MnP-type NiSi / phonons alone in PBEsol, at 300 K / electron mean free path at room temperature: 15.3 nm